Cs3Na2NpCl9 in P-3m1, #164 by r²SCAN+U → absolute local spin moment on Np including SOC 2.73 Bohr magnetons, net spin magnetic moment including spin–orbit interaction 2.87 μB per formula unit
Ho3TaO7 in C2221, #20 by GW (G0W0 from r²SCAN) (remark: 4f levels left out) → calculated band gap 5.76 eV